Computed values

We ran derived from AMSET without the carriers' screening of phonons (r2SCAN's bands fitted to HSE06's, with spin-orbit coupling), and from the phonons' Boltzmann equation (r2SCAN+rVV10) on Zn<sub>2</sub>TeS (space group R3m, rhombohedral) and found that its peak n-type ZT at 900 K with the lattice thermal conductivity scaled from 300 K is 0.158.
We ran derived from AMSET without the carriers' screening of phonons (r2SCAN's bands fitted to HSE06's, with spin-orbit coupling), and from the phonons' Boltzmann equation (r2SCAN) on CdZnSeS (space group R3m, rhombohedral) and found that its peak n-type ZT at 900 K with the lattice thermal conductivity scaled from 300 K is 0.241.